DFT results

formula; space group; system; theory; remark; result
bixbyite In2O3; #206; hydrogen at an interstitial site paired with a zinc dopant on an indium site; r²SCAN; -; "binding energy E_b (positive = bound) for (Zn_In–H_i)⁺ formed from Zn_In⁰ + H_i⁺ 0.43 eV; binding energy E_b (positive = bound) for (Zn_In–H_i)⁰ formed from Zn_In⁻ + H_i⁺ 0.87 eV"
CsBa2PaS5; #71; -; r²SCAN+rVV10 shifted to the HSE06 gap; -; "index of refraction for a-polarized light (589 nm) 2.35; refractive index for 589 nm light polarised parallel to the b-axis 2.30; refractive index along the c axis at 589 nm 2.41"
Mn3GeC; #140; -; r²SCAN; -; "average Mn vibrational frequency ω_av 226 1/cm; average Ge vibrational frequency ω_av 177 1/cm; average C vibrational frequency ω_av 562 1/cm"
La4AmN5; #79; -; HSE06; -; theoretical band gap E_g 0.62 eV
Ca4In3Sn; P4/mmm; -; r²SCAN; -; "Drude plasma frequency 5.62 eV; Fermi-surface rms average of v_F 8.97 ×10⁵ m/s; bulk resistivity × electron mean free path 14.4 ×10⁻¹⁶ Ω m²; minimum plasma energy ħω_p 5.28 eV; largest principal value of ω_p 5.78 eV; figure of merit ρλ along the optimal transport axis 13.5 ×10⁻¹⁶ Ω m²"
K3LaBi2S6; #12; -; r²SCAN+rVV10; -; "normalized first moment of the occupied Bi 6s projected density of states about the VBM -9.38 eV; number of electrons in occupied 6p states per Bi atom 2.1; number of electrons in occupied 3p states per S atom 4.9; normalized first moment of the occupied S 3p projected density of states about the VBM -1.47 eV"
Ca2SnO4; #55; tin antisite on the calcium site; r²SCAN with HSE06 band edges; further charges may be stable; photoluminescence linewidth at 300 K for recombination of a valence-band hole with the defect in charge state 0 0.63 eV
Y4Zr3O12; #2; aluminum dopant on a zirconium site, site 1a at 0 0 0; r²SCAN with HSE06 band edges; further charges may be stable; "no-phonon line energy for electron trapping by the defect in charge state 0 4.55 eV; Franck–Condon relaxation energy on electron trapping by the 0 charge state 1.30 eV; average phonon energy ⟨ħω⟩ for electron trapping at a defect of charge 0 59 meV; S (Huang–Rhys, lower bound) for e⁻ capture at q = 0 22.1; classical nonradiative multiphonon (NMP) barrier for electron capture in charge state 0 2.03 eV; emission maximum assuming radiative electron capture by a center of charge 0 3.25 eV"